Computed values

HSE06 with spin–orbit coupling run on CuBaP (space group P6₃/mmc, No. 194), electron transport finished: peak thermoelectric power factor per relaxation time at room temperature for a thermopower magnitude of 100 μV/K or more = 6.7 ×10¹⁰ W/(m K² s), peak thermoelectric power factor per relaxation time at 600 K for a thermopower magnitude of 100 μV/K or more = 18 ×10¹⁰ W/(m K² s), peak thermoelectric power factor per relaxation time at 900 K for a thermopower magnitude of 100 μV/K or more = 33 ×10¹⁰ W/(m K² s)
r²SCAN with spin–orbit coupling run on thallium(I) arsenate (Tl₃AsO₄) (space group P6₃, No. 173), mobile holes (h⁺) finished: maximum PF/τ at room temperature = 12 ×10¹⁰ W/(m K² s), maximum PF/τ at 600 K = 22 ×10¹⁰ W/(m K² s), maximum PF/τ at 900 K = 30 ×10¹⁰ W/(m K² s)
HSE06 with spin–orbit coupling run on α-NaFeO2-type HfSrN₂ (space group R3̄m, No. 166), mobile holes (h⁺) finished: maximum PF/τ at room temperature = 5.7 ×10¹⁰ W/(m K² s), maximum PF/τ at 600 K = 25 ×10¹⁰ W/(m K² s), maximum PF/τ at 900 K = 57 ×10¹⁰ W/(m K² s)
HSE06 with spin–orbit coupling run on La3(TeO6)(BO3) (space group P63), electrons finished: maximum PF/τ at room temperature = 3.4 ×10¹⁰ W/(m K² s), maximum PF/τ at 600 K = 7.0 ×10¹⁰ W/(m K² s), maximum PF/τ at 900 K = 8.0 ×10¹⁰ W/(m K² s)
r²SCAN with spin–orbit coupling run on RbCO₂N₅ (space group Cc, No. 9), mobile holes (h⁺) (remark: The holes are so heavy that they may hop rather than move in bands, which the calculation assumes) finished: maximum PF/τ at room temperature = 3.5 ×10¹⁰ W/(m K² s), maximum PF/τ at 600 K = 3.3 ×10¹⁰ W/(m K² s), maximum PF/τ at 900 K = 3.9 ×10¹⁰ W/(m K² s)
HSE06 with spin–orbit coupling run on Bi2Sb2S3 (space group R-3m), holes finished: maximum PF/τ at room temperature = 13 ×10¹⁰ W/(m K² s), maximum PF/τ at 600 K = 28 ×10¹⁰ W/(m K² s), maximum PF/τ at 900 K = 31 ×10¹⁰ W/(m K² s)
r²SCAN with spin–orbit coupling run on Mg₂CaAs₂ (space group P3̄m1, No. 164), mobile holes (h⁺) finished: maximum PF/τ at room temperature = 5.2 ×10¹⁰ W/(m K² s), maximum PF/τ at 600 K = 20 ×10¹⁰ W/(m K² s), maximum PF/τ at 900 K = 39 ×10¹⁰ W/(m K² s)
HSE06 with spin–orbit coupling run on Ba2SnSbAs (space group P21/m), electrons finished: maximum PF/τ at room temperature = 3.0 ×10¹⁰ W/(m K² s), maximum PF/τ at 600 K = 9.7 ×10¹⁰ W/(m K² s), maximum PF/τ at 900 K = 18 ×10¹⁰ W/(m K² s)
r²SCAN with spin–orbit coupling run on HfAg₂TeO₆ (space group R3, No. 146), mobile holes (h⁺) (remark: The undoped crystal's own electrons and holes change the coefficient by 10 μV/K or more up to 10¹⁹ per cm³ at 900 K, and the second set's often at heavier doping and lower temperature too. Those values, of which some even have their sign reversed, hang on the gap, and on giving electrons and holes the same relaxation time. r2SCAN usually makes a gap too narrow. HSE06 gives these bands a gap of 2.31 eV) finished: maximum PF/τ at room temperature = 22 ×10¹⁰ W/(m K² s), maximum PF/τ at 600 K = 23 ×10¹⁰ W/(m K² s), maximum PF/τ at 900 K = 22 ×10¹⁰ W/(m K² s)
r²SCAN with spin–orbit coupling run on AuSr₂N (space group Cmcm, No. 63), electron transport (remark: The undoped crystal's own electrons and holes change the coefficient by 10 μV/K or more up to 10²⁰ per cm³ at 300 K, up to 10²⁰ at 600 K and up to 10²⁰ at 900 K, and the second set's often at heavier doping and lower temperature too. Those values hang on the gap, and on giving electrons and holes the same relaxation time. r2SCAN can close a real gap) finished: maximum PF/τ at room temperature = 21 ×10¹⁰ W/(m K² s), maximum PF/τ at 600 K = 21 ×10¹⁰ W/(m K² s), maximum PF/τ at 900 K = 21 ×10¹⁰ W/(m K² s)
HSE06 with spin–orbit coupling run on tetragonal potassium hexachlorostannate, mobile holes (h⁺) finished: maximum PF/τ at room temperature = 15 ×10¹⁰ W/(m K² s), maximum PF/τ at 600 K = 24 ×10¹⁰ W/(m K² s), maximum PF/τ at 900 K = 27 ×10¹⁰ W/(m K² s)
HSE06 with spin–orbit coupling run on cubic double perovskite strontium magnesium tungstate, electron transport finished: maximum PF/τ at room temperature = 35 ×10¹⁰ W/(m K² s), maximum PF/τ at 600 K = 60 ×10¹⁰ W/(m K² s), maximum PF/τ at 900 K = 72 ×10¹⁰ W/(m K² s)
HSE06 with spin–orbit coupling run on wurtzite beryllium telluride, mobile holes (h⁺) finished: maximum PF/τ at room temperature = 4.0 ×10¹⁰ W/(m K² s), maximum PF/τ at 600 K = 13 ×10¹⁰ W/(m K² s), maximum PF/τ at 900 K = 24 ×10¹⁰ W/(m K² s)
r²SCAN with spin–orbit coupling run on ordered Cd₀.₅Zn₀.₅Te (space group I4̄2d, No. 122), electron transport finished: peak thermoelectric power factor per relaxation time at 900 K for a thermopower magnitude of 100 μV/K or more = 6.2 ×10¹⁰ W/(m K² s)
HSE06 with spin–orbit coupling run on BaZn(SeO4)2 (space group R-3), holes finished: maximum PF/τ at room temperature = 22 ×10¹⁰ W/(m K² s), maximum PF/τ at 600 K = 25 ×10¹⁰ W/(m K² s), maximum PF/τ at 900 K = 24 ×10¹⁰ W/(m K² s)
r²SCAN with spin–orbit coupling run on NbNaN₂ (space group R3̄m, No. 166), electron transport (remark: The undoped crystal's own electrons and holes change the coefficient by 10 μV/K or more up to 10¹⁸ per cm³ at 900 K, and the second set's often at heavier doping and lower temperature too. Those values hang on the gap, and on giving electrons and holes the same relaxation time. r2SCAN usually makes a gap too narrow. HSE06 gives these bands a gap of 1.88 eV) finished: maximum PF/τ at room temperature = 12 ×10¹⁰ W/(m K² s), maximum PF/τ at 600 K = 46 ×10¹⁰ W/(m K² s), maximum PF/τ at 900 K = 89 ×10¹⁰ W/(m K² s)